Computed values

[r2SCAN meta-GGA] D022-TiGa3 (I4/mmm): colour CIELAB (L*) = 78, colour CIELAB (a*) = -1, colour CIELAB (b*) = -4, colour CIELAB (C*) = 4
[r2SCAN meta-GGA] AlTaO4 (Pbcn, #60), (010) face, 2 O termination above Al: surface energy = 1.43 J/m2